| compound | system | method | remark | net spin moment (charge 0) [μB] |
|---|---|---|---|---|
| monoclinic zirconia | substitutional La on the Zr site complexed with a F interstitial defect (La_Zr–F_i) | DFT-HSE06 | the host may rearrange around La_Zr–F_i(0) | 0 |